Simulation summary

BSZr₂ MAX phase by r²SCAN => volume 16.5 Å³ per atom
InMgPtRh in F-43m, no. 216 by r²SCAN => states at Fermi level with spin-orbit coupling 0.61 per eV per atom
Pb4Zr3TiO12 in P1, N on O's site, site 1a at 0.03 0.38 0.02, in the growth that favours it most by r2SCAN with HSE06 band edges (remark: further charges may be stable) => formation energy with Fermi level in mid gap 2.57 eV
CaRhSr₃ in Ima2, no. 46 by r²SCAN => wavelength (dip in reflectance) 520 nm, reflectance (dip in reflectance) 46 %